- Rh4BaSe8 [C2/m, #12]: r2SCAN meta-GGA electron mass (at 7° from c) 0.37 m_e, electron mass (along b) 0.65 m_e, electron mass (at 7° from the normal to the bc plane) 2.4 m_e
- AlHg2CuS4 [I-4, #82]: r2SCAN meta-GGA mean Bader basin volume (Cu) 14.0 Å³, mean Bader basin volume (Hg) 24.2 Å³, mean Bader basin volume (Al) 5.4 Å³, mean Bader basin volume (S) 26.7 Å³
- Bi2CaB4O10 [P-1, #2], mobile electrons: r2SCAN with spin–orbit coupling highest power factor over relaxation time (300 K) 4.9 ×10¹⁰ W/(m K² s), highest power factor over relaxation time (600 K) 5.1 ×10¹⁰ W/(m K² s), highest power factor over relaxation time (900 K) 4.5 ×10¹⁰ W/(m K² s)
- Sn2Ag2ScLa [P3m1, #156]: r2SCAN meta-GGA states at the Fermi level per eV per atom of its element (La 5d) 0.30, states at the Fermi level per eV per atom of its element (La 4f) 0.023, states at the Fermi level per eV per atom of its element (Sc 3d) 0.43, states at the Fermi level per eV per atom of its element (Ag 4d) 0.031, states at the Fermi level per eV per atom of its element (Sn 5s) 0.005, states at the Fermi level per eV per atom of its element (Sn 5p) 0.088
- In3BN2P2 [P-4m2, #115]: TASK density of states within about 0.2 eV of the Fermi level 0.063 states/eV per atom
- PdZrGe [P6_3mc, #186]: PBEsol+DMFT largest lasting moment of a d shell in the paramagnet 0.000 μB, largest instantaneous moment of a d shell 0.808 μB, mass enhancement of the quasiparticles 1.009
- GaLaBr4 [C2/m, #12]: r2SCAN+rVV10 energy above hull 144 meV/atom, cohesive energy 3.80 eV/atom, density 4.14 g/cm³
- Cr4FeCuSe8 [F-43m, #216], calculated at 600 K: r2SCAN meta-GGA cubic forces at classical thermal displacements percent of harmonic 26, four phonon percent of heat carrying phonons scattering 11, tunnelling percent of conductivity 5
- bixbyite yttrium oxide, pair made of a Zr-on-Y substitution and a H interstitial: HSE06 hybrid DFT transition level above valence band (+2/0) 3.21 eV, transition level below conduction band (+2/0) 2.45 eV, transition level above valence band (0/-1) 5.28 eV, transition level below conduction band (0/-1) 0.38 eV, transition level above valence band (-1/-2) 5.51 eV, transition level below conduction band (-1/-2) 0.15 eV
- La2AgAs2O [C2/m]: GGA-PBEsol energy of formation -1.71 eV per atom
- orthorhombic perovskite OsSrO3: r2SCAN meta-GGA sizes of spin moments (with spin-orbit coupling, Os) 0.90 μB, sizes of spin moments (with spin-orbit coupling, O) 0.15 μB, net spin moment (with spin-orbit coupling) 1.83 μB per formula unit
- Al8Pd4Y [I4/mmm, #139]: r2SCAN meta-GGA colour CIELAB (L*) 77, colour CIELAB (a*) 4, colour CIELAB (b*) 1, colour CIELAB (C*) 4
- hexagonal C40 titanium disilicide, +1.5% uniaxial strain parallel to [1-100]: HSE06 hybrid DFT density of states within about 0.2 eV of the Fermi level 0.311 states/eV per atom, energy relative to the unstrained cell 3.055 meV/atom, uniaxial stress, positive in tension 4.719 GPa
- MnZn3O4 [I-42m, #121]: r2SCAN+U energy above hull 22 meV/atom, density 5.36 g/cm³
- NiSrGe [C2/m, #12]: r2SCAN meta-GGA field gradient Vzz (Sr) -3.64 ×10²¹ V/m², field gradient's asymmetry (Sr) 0.77, quadrupole coupling size (Sr) 26.8 MHz, highest NQR line (Sr) 4.25 MHz, field gradient Vzz (Ni) -3.09 ×10²¹ V/m², field gradient's asymmetry (Ni) 0.25
- MnCo2Ge [Fm-3m]: r2SCAN meta-GGA net moment 1.26 μB per atom [experimental value: saturation moment per atom = 1.23 μB (Heusler)]